Q: What does PET-MAD-S 1.6+D3(BJ) (machine-learned potential) give for a sheet of At4 Mg1 Sn1 in C2/m (layer count 1)?
A: The cleavage energy is 0.18 J/m2.